{"compound": "MgTaO", "space_group": "Cm, No. 8", "method": "r2SCAN", "signed distance to the hull of all other phases (positive above) [meV/atom]": 52, "cohesion energy [eV per atom]": 6.10}
{"compound": "CsNa2WBr8", "space_group": "P-1, No. 2", "method": "r2SCAN+U+rVV10", "E_above_hull [meV/atom]": 111, "ρ_calc [g cm⁻³]": 4.01}
{"compound": "Sc8Sn2Te", "space_group": "C2/m, No. 12", "system": "tin-119 Mössbauer spectra", "method": "r2SCAN", "Sn Mössbauer isomer shift with respect to CaSnO3 or SnO2 [mm/s]": 1.76, "quadrupole splitting ΔE_Q of Sn [mm/s]": 0.56, "zz component of the Sn electric-field-gradient tensor in its principal axis system [×10²¹ V/m²]": -6.33, "tin electric field gradient (EFG) asymmetry parameter": 0.61}
{"compound": "MgTiRhZn", "space_group": "F-43m, No. 216", "method": "r2SCAN", "NN Mg–Rh separation [angstrom]": 2.70, "NN Mg–Zn separation [angstrom]": 2.70, "NN Ti–Rh separation [angstrom]": 2.70}
{"compound": "HfPd2Cu", "space_group": "P4/mmm, No. 123", "method": "r2SCAN", "average QTAIM atomic volume of Hf [Å^3]": 12.7, "average QTAIM atomic volume of Pd [Å^3]": 18.5, "average QTAIM atomic volume of Cu [Å^3]": 12.8}
{"compound": "BeS", "space_group": "P63mc, No. 186", "system": "electrons as charge carriers", "method": "HSE06 + SOC", "Seebeck coefficient (1e+18 cm⁻³ doping, 600 K) [uV/K]": -578, "Seebeck coefficient (1e+19 cm⁻³ doping, 600 K) [uV/K]": -380, "Seebeck coefficient (1e+20 cm⁻³ doping, 600 K) [uV/K]": -188, "Seebeck coefficient (1e+21 cm⁻³ doping, 600 K) [uV/K]": -48}
{"compound": "SmPtGa", "space_group": "Pnma, No. 62", "method": "r2SCAN", "interband imaginary permittivity ε″ at 3 eV": 9.9, "interband imaginary permittivity ε″ at 5 eV": 7.8}
{"compound": "K2PtC2", "space_group": "P-3m1", "system": "electrons", "method": "r2SCAN + SOC", "remark": "The undoped crystal's own electrons and holes change the coefficient by 10 μV/K or more up to 10¹⁸ per cm³ at 600 K and up to 10¹⁹ at 900 K, and the second set's often at heavier doping and lower temperature too. Those values hang on the gap, and on giving electrons and holes the same relaxation time. r2SCAN usually makes a gap too narrow. HSE06 gives these bands a gap of 1.32 eV", "Seebeck coefficient (1e+18 cm⁻³ doping, 900 K) [uV/K]": -164, "Seebeck coefficient (1e+19 cm⁻³ doping, 900 K) [uV/K]": -388, "Seebeck coefficient (1e+20 cm⁻³ doping, 900 K) [uV/K]": -234, "Seebeck coefficient (1e+21 cm⁻³ doping, 900 K) [uV/K]": -79}
{"compound": "HfTi2N3", "space_group": "Immm, No. 71", "method": "r2SCAN", "electronic density of states N(E_F) with SO coupling [per eV per atom]": 0.40, "cohesive energy with SOC [eV per atom]": 6.85}
{"compound": "Rh3Zn4", "space_group": "R-3, No. 148", "method": "r2SCAN", "E_f [eV per atom]": -0.45}
{"compound": "ordered Sn0.25Ge0.75O2", "space_group": "Immm, No. 71", "system": "Al_Sn center", "method": "DD-RSH-CAM", "remark": "further charges may be stable", "zero-phonon line energy E_ZPL for capture of an electron by the defect with charge 0 [eV]": 2.80, "structural relaxation energy after a defect of charge 0 captures an electron [eV]": 1.58, "mean phonon energy of the q → q − 1 electron-capture transition with q = 0 [meV]": 62, "lower bound on the Huang–Rhys factor S for electron capture in charge state 0": 25.4, "classical electron capture barrier for charge state 0 [eV]": 0.24, "luminescence band maximum for radiative capture of an electron by the defect with charge 0 [eV]": 1.22}
{"compound": "Rb2LiYbF6", "space_group": "Fm-3m, No. 225", "method": "r2SCAN", "average QTAIM atomic volume of Rb [Å^3]": 23.2, "average QTAIM atomic volume of Li [Å^3]": 3.2, "average QTAIM atomic volume of Yb [Å^3]": 11.8, "average QTAIM atomic volume of F [Å^3]": 15.1}